{"formula": "ZnO", "sg": "I4cm", "xc": "r²SCAN", "ratio of bulk to shear moduli (K/G)": 3.78, "longitudinal wave velocity [km/s]": 5.91, "transverse wave speed c_T [km/s]": 2.61, "average acoustic velocity [km/s]": 2.95, "Debye temperature θ_D [K]": 371, "κ_ph,min [W/m·K]": 1.1, "measured": "ZnO (P63mc): transverse speed of sound 2868 m/s (ceramic, conventionally sintered, extrapolated to zero porosity, ultrasonic velocity), Debye temperature 415 K; ZnO (hexagonal, point group 6mm, P63mc): longitudinal speed of sound 6400 m/s (single crystal, extensional mode)"}
{"formula": "Ni5GeSe2", "sg": "I4/mmm", "xc": "r²SCAN+rVV10", "ε_2 at 0.5 eV excluding the intraband (Drude) term": 47, "ε_2 at 0.75 eV excluding the intraband (Drude) term": 24, "ε_2 at 1 eV excluding the intraband (Drude) term": 32, "ε_2 at 1.25 eV excluding the intraband (Drude) term": 37, "ε_2 at 1.5 eV excluding the intraband (Drude) term": 33, "ε_2 at 2 eV excluding the intraband (Drude) term": 24}
{"formula": "RuTa5", "sg": "C2/m", "xc": "HSE", "calculated band gap E_g [eV]": 0.00}
{"formula": "Al3RuY2", "sg": "R-3m", "xc": "r²SCAN", "Y 4d PDOS at E_F (states/eV/Y atom)": 0.71, "Ru 4d PDOS at E_F (states/eV/Ru atom)": 1.15, "Al 3p PDOS at E_F (states/eV/Al atom)": 0.31}
{"formula": "NbCoRuGa", "sg": "F-43m", "xc": "r²SCAN + SOC", "local orbital moment on Co for spin quantisation along the c axis [Bohr magnetons]": 0.048, "orbital magnetic moment of cobalt with spins along the a axis [Bohr magnetons]": 0.044}
{"formula": "SnPdTi2", "sg": "P4/mmm", "xc": "r²SCAN", "K_0 [GPa]": 135}
{"formula": "CoAcSeO6", "sg": "P312", "xc": "r²SCAN + SOC", "valence-band spin splitting [meV]": 62, "spin splitting Δ_CB [meV]": 26}
{"formula": "mitrofanovite Pt3Te4", "case": "at 300 kelvin", "xc": "r²SCAN+rVV10", "third-order force as a percentage of the second-order force for classical thermal displacements": 18, "100 × τ_4ph⁻¹/τ_total⁻¹ for heat-carrying modes": 6, "wave-like tunneling share of κ_L in percent": 1}
{"formula": "BaSrZnGa", "sg": "F-43m", "xc": "r²SCAN", "average volume of barium atoms by Bader partitioning [Å^3]": 29.7, "average volume of strontium atoms by Bader partitioning [Å^3]": 22.4, "average volume of zinc atoms by Bader partitioning [Å^3]": 34.3, "average volume of gallium atoms by Bader partitioning [Å^3]": 40.1}
{"formula": "InTl3Ba4As4", "sg": "Cm", "xc": "HSE", "calculated E_g (direct) [eV]": 1.346, "m_h* (harmonic average over directions) [mₑ]": 0.444}
{"formula": "Sn4CoLa2", "sg": "Amm2", "xc": "r²SCAN", "heat of formation [eV per atom]": -0.62}
{"formula": "CuZnMo2O8", "sg": "P1", "xc": "r²SCAN", "shear modulus μ [GPa]": 25.1, "E-modulus [GPa]": 67.1, "Poisson's ratio (μ)": 0.34, "calculated density [g/cc]": 4.34, "bulk modulus B [GPa]": 62.0, "universal elastic anisotropy (A_U)": 0.63}
{"formula": "AgRuLa4", "sg": "C2/c", "xc": "r²SCAN", "heat of formation [eV per atom]": -0.20}
{"formula": "Mo2WS6", "sg": "P3m1", "xc": "r²SCAN+rVV10", "electron band mass [mₑ]": 0.74}
{"formula": "C5H10N2O6", "sg": "P2_1", "xc": "r²SCAN+rVV10", "shortest H–O distance [Å]": 0.99, "shortest H–N distance [Å]": 1.01, "shortest C–H distance [Å]": 1.09, "shortest C–O distance [Å]": 1.22}
{"formula": "LaTeF", "sg": "P4/nmm", "xc": "r²SCAN", "m_h* (harmonic average over directions) [mₑ]": 0.422, "relative energy E_rel (reference: P63/mmc structure) [meV/atom]": 40.24}
{"formula": "NiZnTl2F6", "sg": "P4/mmm", "xc": "HSE", "largest unsigned sphere-projected magnetic moment among nickel sites [Bohr magnetons]": 1.77}
{"formula": "K3TlS3", "sg": "C2/m", "xc": "r²SCAN+rVV10", "energy above hull (E_hull) [meV/atom]": 0.0, "cohesive energy per atom [eV per atom]": 3.11, "calculated density [g/cc]": 3.22, "formation energy E_f calculated with spin–orbit coupling (SOC) [eV per atom]": -1.057}
{"formula": "CrCaO3", "sg": "P-1", "xc": "HSE", "calculated band gap E_g [eV]": 2.34}
{"formula": "AuBaGe(11-20)", "sg": "P-6m2", "case": "6.7 Å thick film", "xc": "GGA-PBEsol", "WF [eV]": 3.23}
{"formula": "IrYAs", "sg": "I4_1md", "xc": "r²SCAN", "bare plasma frequency ω_pl [eV]": 3.40, "root-mean-square Fermi velocity [×10⁵ m/s]": 4.62, "interconnect figure of merit ρλ [×10⁻¹⁶ Ω m²]": 20.5, "lowest Drude plasma frequency [eV]": 2.22, "largest intraband plasma frequency [eV]": 3.86, "resistivity–mean free path product along the best axis [×10⁻¹⁶ Ω m²]": 16.2}
{"formula": "BaMoO3(111)/SrCO3(100) contact", "xc": "r²SCAN+rVV10 with HSE06 band edges", "remark": "this method failed a lab check: a barrier's change between two metals on one substrate", "φ_Bn [eV]": 1.33, "φ_Bp [eV]": 5.07}
{"formula": "PuSrF5", "sg": "C2/c", "xc": "r²SCAN+U", "energy above hull (E_hull) [meV/atom]": 63, "calculated density [g/cc]": 6.87}
{"formula": "AuFeBrCl3", "sg": "P1", "xc": "r²SCAN+U+rVV10", "effective electron mass at 7° to the a direction [mₑ]": 7.5, "conduction-band effective mass 19° off the ac-plane normal [mₑ]": 25}